Simulation summary

- Ca2BiGaO6 (space group P2_1/c, monoclinic), point defect N_{O}, Wyckoff position 4e at (0.36, 0.21, 0.05): r2SCAN with HSE06 band edges (-1/0) acceptor level above the valence band 2.32 eV, (-1/0) acceptor level below the conduction band 0.42 eV
- Ac2BiIrO8 (space group P-1, triclinic), at 600 kelvin: r²SCAN median mean free path of heat-carrying phonons 21 nm, κ-weighted median phonon speed 2.2 km/s, median relaxation time of heat-carrying phonons 8.4 ps
- Sn2GeF8 (space group C2/m), (100) surface, ending in Sn over 3 F: r2SCAN+rVV10 energy of the lowest unoccupied surface state below the CBM 0.15 eV, directionally averaged tensile surface stress 0.5 N/m
- SrAl2Ge2 (space group I4/mmm, tetragonal): r²SCAN electronic DOS at the Fermi energy 0.12 per eV per atom
- TiNbCuAu (space group P4mm, tetragonal): r²SCAN Nb quadrupolar coupling constant CQ (absolute value) 29.9 MHz, highest Nb NQR frequency 4.99 MHz, electric field gradient Vzz at Cu 0.27 ×10²¹ V/m², ηQ(Cu) 0.00, Cu quadrupolar coupling constant CQ (absolute value) 1.41 MHz, highest Cu NQR frequency 0.705 MHz
- Sc4Rh2NiGa (space group R-3m, rhombohedral): GGA-PBEsol lowest zone-center optical phonon frequency (negative if imaginary) 87.70 cm⁻¹
- SrCaSn2O6 (space group Pmn2_1, orthorhombic), CB electrons: r2SCAN + spin-orbit coupling Seebeck coefficient at room temperature and a carrier concentration of 1e+18 cm⁻³ -374 μV K⁻¹, Seebeck coefficient at room temperature and a carrier concentration of 1e+19 cm⁻³ -186 μV K⁻¹, Seebeck coefficient at room temperature and a carrier concentration of 1e+20 cm⁻³ -55 μV K⁻¹
- Pt3Pb2Se2 (space group Cmcm, orthorhombic): r²SCAN 4p orbital population per Se atom (occupied states) 4.3, normalized first moment of the occupied Se 4p projected density of states about EF -3.98 eV
- CdI2-type silicon disulfide, +1.5% uniaxial strain parallel to [11-20]: optB88-vdW lowest zone-center optical phonon frequency (negative if imaginary) 229.4 cm⁻¹
- La4Ir2In5 (space group P2/m): r²SCAN stiffness matrix element C46 3.6 GPa
- C2H11N2O4P (space group P2_1/c, monoclinic): r2SCAN+rVV10 electric field gradient Vzz at P 3.32 ×10²¹ V/m², ηQ(P) 0.25
- BeGaSiN3 (space group Cc): r²SCAN bulk modulus B 218 GPa